Simulation summary

Mn3WP6O24 (space group R3, No. 146) | r2SCAN+U | elastic constant C11 154 GPa | elastic constant C12 21.0 GPa | elastic constant C13 49.4 GPa | elastic constant C33 110 GPa | elastic constant C44 66.5 GPa | elastic constant C14 -9.0 GPa
YBiTeO6 (space group P-31c), holes | HSE06 + SOC | highest power factor normalised by the relaxation time at 600 K 19 ×10¹⁰ W/(m K² s) | highest power factor normalised by the relaxation time at 900 K 29 ×10¹⁰ W/(m K² s)
In6NiCa (space group P4/mmm, No. 123) | DFT (r2SCAN) | EFG tensor eigenvalue V_zz for Ca 1.58 ×10²¹ V/m² | EFG asymmetry parameter η at the Ca site 0.00 | magnitude of the Ca quadrupole coupling constant 1.56 MHz | highest-frequency Ca NQR line 0.333 MHz | EFG tensor eigenvalue V_zz for Ni -0.76 ×10²¹ V/m² | EFG asymmetry parameter η at the Ni site 0.00
Sr2VO9P2 (space group Cc, No. 9) | r2SCAN+U shifted to the HSE06 gap | static refractive index n(0) 1.81 | high-frequency relative permittivity 3.26 | n at 589 nm 1.84 | long-wavelength birefringence 0.113 | 589 nm birefringence 0.129 | V_d 33
Cu2La4N (space group C2/m, No. 12) | DFT (r2SCAN) | La 5d projected DOS at the Fermi level (states/eV per La atom) 0.80 | La 4f projected DOS at the Fermi level (states/eV per La atom) 0.076 | Cu 3d projected DOS at the Fermi level (states/eV per Cu atom) 0.065 | N 2p projected DOS at the Fermi level (states/eV per N atom) 0.11
Th2Zn17-type Sm2Fe15Al2 (space group R-3m) | r2SCAN+DMFT at 600 K with a fixed double counting (remark: 4f levels left out; 4f moments left out) | minimum of the magnetic-ion character at the VBM and at the CBM (DMFT, 0 if gapless or if the gap is set by a wide band) 0.00 % | average long-lived magnetic moment of the Fe atoms from DMFT 1.31 Bohr magnetons
B4N2PAs (space group P3m1, No. 156) | DFT (r2SCAN) | enthalpy of formation -0.10 eV/atom
CuCaSbTe3 (space group P2_1/m, No. 11) | r2SCAN+rVV10 | first-neighbor distance r(Cu–Te) 2.61 Å | first-neighbor distance r(Sb–Te) 3.00 Å | first-neighbor distance r(Ca–Te) 3.20 Å
GaAgSeS (110) surface (space group Cc, No. 9), Ag-terminated, with Se beneath, from the bulk band edges | hybrid DFT (HSE06) | surface electron affinity 4.01 eV
InCdSbS (space group R3m, No. 160), 600 K | r2SCAN+rVV10 | median phonon MFP for thermal transport 51 nm | median v_g of heat-carrying phonons 1.8 km/s | median lifetime of heat-carrying phonons 26 ps
Sn2Al3NiY3 (space group P-62m, No. 189) | DFT (r2SCAN) | bulk modulus K 79 GPa
Pm-3m PbTiO3(100) on top of P4/nmm CaHCl(001) | r2SCAN+rVV10 | work of separation 0.569 J/m² | shortest film–substrate distance 2.72 Å | interfacial dipole 0.808 eV
LaCoGe3 (space group I4mm) | hybrid DFT (HSE06) | net spin moment 0.00 μB per atom
Pd9ZrY2 (space group P4/mmm, No. 123), In dopant on a Pd site (site 4 of 4), substitution level 1/18 | DFT (r2SCAN) | average DOS within approximately ±0.4 eV of the Fermi level 0.186 states/eV per atom
ZrReSe4 (space group Cmmm, No. 65) | DFT (PBEsol) | volume per atom 23.2 Å³ per atom
PtPd2TeS4Se (space group P1, No. 1) | PBEsol+DMFT | largest persistent d-electron local moment in the paramagnet 0.043 Bohr magnetons | maximum short-time (τ = 0) d-shell moment 0.960 Bohr magnetons | quasiparticle mass enhancement 1.032
C12H16Cl4CuN2 (space group C2/c, No. 15) | r2SCAN+rVV10 | EFG tensor eigenvalue V_zz for N 1.90 ×10²¹ V/m² | EFG asymmetry parameter η at the N site 0.88 | magnitude of the N quadrupole coupling constant 0.939 MHz | highest-frequency N NQR line 0.912 MHz | EFG tensor eigenvalue V_zz for Cu -15.0 ×10²¹ V/m² | EFG asymmetry parameter η at the Cu site 0.18
C15H9BrN2O (space group P-1, No. 2) | r2SCAN+rVV10 | m_h at 19° to [001] 2.6 mₑ | hole mass m_h at 12° off the b-axis 19 mₑ
NiRhAs (space group P4/nmm) | DFT (r2SCAN) | EFG tensor eigenvalue V_zz for Ni 1.29 ×10²¹ V/m² | EFG asymmetry parameter η at the Ni site 0.00 | magnitude of the Ni quadrupole coupling constant 5.07 MHz | highest-frequency Ni NQR line 2.54 MHz | EFG tensor eigenvalue V_zz for Rh -0.62 ×10²¹ V/m² | EFG asymmetry parameter η at the Rh site 0.00
NiLi2O3 (space group C2/m, No. 12) | r2SCAN+U | average net Bader charge per Li atom 0.90 e | average net Bader charge per Ni atom 1.54 e | average net Bader charge per O atom -1.11 e
TiCuNaSe3 (space group P2_1/m, No. 11) | DFT (r2SCAN) | average Bader volume per Na atom 9.9 Å^3 | average Bader volume per Cu atom 13.0 Å^3 | average Bader volume per Ti atom 9.8 Å^3 | average Bader volume per Se atom 31.0 Å^3
Pt8Ti (space group I4/mmm, No. 139), 300 K | DFT (r2SCAN) | third-order anharmonic force in classically sampled thermal configurations as a percent of the harmonic force 16 | four-phonon share of heat-carrying phonon scattering in per cent 6
CuSrSeF (space group P4/nmm, No. 129), uniaxial [110] strain of +2%, laterally clamped | hybrid DFT (HSE06) | lowest zone-center optical phonon frequency (negative if imaginary) 55.89 1/cm
SnMgAg2Se4 (001) surface (space group I-4, No. 82), terminated by a half layer of AgMg, with 2 Se beneath, from the bulk band edges | r2SCAN+rVV10 | valence band maximum below the vacuum level 6.15 eV
BaLaAgSe3 (space group Pnma) | hybrid DFT (HSE06) | computed direct band gap 2.04 eV | computed band-gap energy (incl. SOC) 2.01 eV
PtVHf2 (space group P4/mmm, No. 123) | PET-OMAD-S (machine-learned potential) | G_H 59.78 GPa | E_Hill 158.8 GPa | elastic stiffness constant C11 205.0 GPa | elastic stiffness constant C12 143.0 GPa | elastic stiffness constant C13 118.1 GPa | elastic stiffness constant C33 222.2 GPa
IO2F (iodyl fluoride) (space group P2_12_12_1, No. 19) | r2SCAN+rVV10 | elastic constant C11 38.9 GPa | elastic constant C12 26.4 GPa | elastic constant C13 10.5 GPa | elastic constant C22 60.0 GPa | elastic constant C23 15.8 GPa | elastic constant C33 59.4 GPa
BiSeI (bismuth selenoiodide) (space group Pnma, No. 62) | r2SCAN+rVV10 | elastic constant C44 17.1 GPa | elastic constant C55 7.3 GPa | elastic constant C66 5.6 GPa
NbK2Br2Cl4 (space group C2/m, No. 12) | r2SCAN+rVV10 | hole effective mass m_h* at 14° from the (100) normal 1.4 mₑ | hole eff. mass (b direction) 2.0 mₑ | m_h at 14° to [001] 2.6 mₑ
Cu2Bi2O2SeS (space group P4mm, No. 99), conduction electrons | r2SCAN + SOC (remark: The undoped crystal's own electrons and holes change the coefficient by 10 μV/K or more up to 10¹⁹ per cm³ at 600 K and up to 10¹⁹ at 900 K, and the second set's often at heavier doping and lower temperature too. Those values hang on the gap, and on giving electrons and holes the same relaxation time. r2SCAN usually makes a gap too narrow. HSE06 gives these bands a gap of 0.82 eV) | 600 K Seebeck coefficient when doped to 1e+18 carriers per cubic centimeter -186 μV K⁻¹ | 600 K Seebeck coefficient when doped to 1e+19 carriers per cubic centimeter -239 μV K⁻¹ | 600 K Seebeck coefficient when doped to 1e+20 carriers per cubic centimeter -134 μV K⁻¹ | 600 K Seebeck coefficient when doped to 1e+21 carriers per cubic centimeter -75 μV K⁻¹
GaZnCo2 (space group P4/mmm, No. 123) | DFT (r2SCAN) | d ln M/d ln V 3.14 | bulk modulus −V(∂P/∂V) 138 GPa
CrPO4F (space group P-1, No. 2) | hybrid DFT (HSE06) | computed direct band gap 1.52 eV